Calculated properties

## Ta2CoMg2O8 [C2/c]
DFT (r2SCAN) results
compression modulus: 157 GPa

## soluble anhydrite (calcium sulphate) [P6422]
DFT (r2SCAN) results
Froehlich coupling parameter of the electron polaron: 3.31
Eb (electron polaron): 202 meV
electron effective mass including polaronic renormalisation: 1.3 m₀
Fröhlich coupling constant α for holes: 8.14
effective longitudinal optical phonon frequency: 58 meV

## (100) GaFe10B3 surface [Fm-3m]
DFT (r2SCAN) results
surface energy per unit area: 2.38 J/m²

## spinel copper thiochromite
DFT (r2SCAN) results
Cu magnetic moment: -0.20 μB
Cr magnetic moment: 2.68 μB
S magnetic moment: -0.14 μB

## (001) Fe2MoB4 surface [Immm], terminated by Fe over B
DFT (r2SCAN) results
Δz of surface Fe (positive away from the slab center): -0.02 Å

## Pt3Cs2Se4 [Fmmm]
DFT (PBEsol) results
calculated lowest direct band-gap energy E_dir: 1.308 eV

## HfZrB4 [Pmmm], 1 + 1 superlattice
BEEF-vdW results
density of states within about 0.4 eV of the Fermi energy: 0.100 states/eV per atom

## manganese(III) carbonate [P1]
r2SCAN+U results
effective density of states in the valence band at room temperature: 2.4e+20 cm^-3
ΔE to next VB (same spin): 0.72 eV
absolute energy difference between the majority- and minority-spin VBMs: 0.89 eV

## GaRhNiLaSb [P4/nmm]
DFT (r2SCAN) results
DOS at the Fermi level: 0.54 per eV per atom

## β′-Mg9Si5
DFT (r2SCAN) results
average Mg vibrational frequency ωav: 206 1/cm
average Si vibrational frequency ωav: 240 1/cm

## GaHf5N4 [I4/m], P = 6 GPa
DFT-LDA results
density of states within about 0.2 eV of the Fermi energy: 0.310 states/eV per atom

## La2SiO5(100) [P21/c]/CuInS2(101) [I-42d] stack
r2SCAN+rVV10 results
work of separation per unit area: 0.827 J/m²
d_min (film–substrate): 2.06 Å
dipole-induced potential shift at the interface: -1.44 eV

## SnSb2Te4 [R-3m]
r2SCAN+rVV10 results
high-frequency edge of the phonon DOS: 166 1/cm
first moment of the normalized phonon density of states: 85 1/cm
Debye temperature from the first moment of the phonon density of states: 163 K
largest phonon band gap: 0 1/cm
zero-point energy correction: 15.8 meV per atom
cV(298 K): 0.197 J/(g K)

## ferric titanate [C2/c], iron-site cobalt, 1/8 substitution
r2SCAN+rVV10 results
remark: doubtful: it includes the strain energy of another functional's geometry
substitution energy E_sub: 1.46 eV

## Ni3Y4C5 [C2/m]
DFT (r2SCAN) results
dNN(C–C): 1.35 Å
NN Ni–C separation: 1.83 Å
NN Y–C separation: 2.34 Å

## ZnSr2PN [P21/m]
hybrid DFT (HSE06) results
calculated minimum direct energy gap: 1.94 eV
calculated electronic band gap Eg with SOC included: 1.68 eV